First-principles data

Compound & Space group & Method & Result \\
\hline
Ni₃AgCu₂Au₂ & R3m, No. 160 & PBEsol & conventional cell volume (hexagonal axes, Z = 3) 313.8 Å³; volume per atom 13.07 Å³ \\
NaSbS₃ & R3c, No. 161 & PET-OMAD-S (machine-learned potential) & conventional cell volume (hexagonal axes) 674.1 Å³; number of atoms in the cell 30 \\
Nb₂WO₈ & Cm, No. 8 & r²SCAN & conventional cell volume 307.7 Å³; number of formula units Z 2 \\
ScAlN₂ & C2/m, No. 12 & vdW-DF2 & conventional cell volume 256.9 Å³; number of formula units Z 6; volume per atom 10.70 Å³ \\
Zr₄RhCu & P4/mcc, No. 124 & r²SCAN & conventional cell volume (12 atoms) 234.1 Å³ \\
CdZnO2 & P4/mmm & MACE-MPA-0 (machine-learned potential) & conventional cell volume (4 atoms) 48.23 Å³ \\
Li₂MgMnBr₆ & R3, No. 146 & r²SCAN+U & conventional cell volume (hexagonal axes, 30 atoms) 732.0 Å³; volume per atom 24.40 Å³ \\
Zr4ZnGa & I422 & r²SCAN & conventional cell volume (Z = 2) 241.7 Å³ \\
Tl₂O₆BrCl & R3m, No. 160 & r²SCAN & conventional cell volume (hexagonal axes) 526.2 Å³; number of formula units Z 3 \\
Sc₂S₃ & Fddd, No. 70 & r²SCAN & conventional cell volume (80 atoms) 1709 Å³; volume per atom 21.36 Å³ \\
Ag₃VO₄ & C2/c, No. 15 & MACE-MPA-0 (machine-learned potential) & conventional cell volume (Z = 4) 503.5 Å³ \\
Ba₂LaNbO₆ & I4/m, No. 87 & MACE-MPA-0 (machine-learned potential) & conventional cell volume 333.5 Å³; number of formula units Z 2; volume per atom 16.68 Å³ \\
CaBi₂SiO₆ & P2₁2₁2₁, No. 19 & r²SCAN & conventional cell volume 582.0 Å³; number of formula units Z 4 \\
TaNb5Cd4 & Cmmm & r²SCAN & conventional cell volume (20 atoms) 384.6 Å³; volume per atom 19.23 Å³ \\
AcF3 & P63/mmc & r²SCAN+rVV10 & conventional cell volume 119.8 Å³; number of atoms in the cell 8 \\
α-cristobalite SiO₂ & P4₁2₁2, No. 92 & SevenNet-0 (machine-learned potential) & conventional cell volume 184.3 Å³; number of atoms in the cell 12 \\